Simulation summary

Compound & Space group & System & Theory & Remark & Result \\
\hline
Pt₅Zn₂Al & No. 55 & - & r²SCAN & - & reflectivity (450 nm) 60 %; reflectivity (550 nm) 65 %; reflectivity (633 nm) 68 %; reflectivity (650 nm) 69 % \\
K2CeYSe4 & P2/m & - & r²SCAN+rVV10 & - & hole effective mass along the b axis 25 m_e \\
Mn₂NiSb₆ & No. 162 & - & r²SCAN & - & Ni quadrupolar coupling magnitude 11.4 MHz; highest Ni NQR frequency 5.68 MHz; V_zz(Sb) 15.9 ×10²¹ V/m²; antimony electric field gradient (EFG) asymmetry parameter 0.31; Sb quadrupolar coupling magnitude 209 MHz; highest Sb NQR frequency 61.5 MHz \\
Cs₂SiSe₃ & No. 12 & - & r²SCAN+rVV10 & - & E_hull 0.0 meV atom⁻¹; atomization energy per atom 3.60 eV per atom; D_calc 4.06 g/cc \\
TaNiAs & No. 62 & - & r²SCAN & - & mean ε2 over 800–2500 nm (interband only, no Drude term) 42 \\
KLiZrF6 & P312 & - & r²SCAN+D3(BJ)-ATM & - & ε(0) 5.8 \\
Cu6SnWSe8 & F-43m & W on Sn's site & HSE06 & further charges may be stable & (+2/+1) thermodynamic transition level above the valence band edge 0.26 eV; (+2/+1) thermodynamic transition level below the conduction band edge 0.79 eV; (+1/0) thermodynamic transition level above the valence band edge 0.62 eV; (+1/0) thermodynamic transition level below the conduction band edge 0.44 eV \\
ScHfN & P-6m2 & at 2.5 GPa & PBEsol & - & average volume per atom 14.8 A^3/atom \\
Li₂NbVOs₂Ge₂ & No. 115 & - & r²SCAN & - & average volume per atom 13.7 A^3/atom \\
MgBeO2 & Pna21 & at 300 K & r²SCAN & - & 50% quantile of the κ_L-weighted phonon frequency distribution for a 100 nm grain size 160 cm^-1; 90% quantile of the κ_L-weighted phonon frequency distribution for a 100 nm grain size 423 cm^-1 \\
MgBeZn4S6 & Cm & +2% uniaxial strain along [100], other dimensions held & PBEsol & - & reciprocal of the direction-averaged inverse hole effective mass 0.564 m_e; strain energy 2.535 meV atom⁻¹; uniaxial stress (tension positive) 2.343 GPa \\
HfPd6Zn & P4/mmm & +0.75% biaxial strain in the (001) plane & r²SCAN & without LO-TO splitting & top zone-centre optical mode 208 cm^-1 \\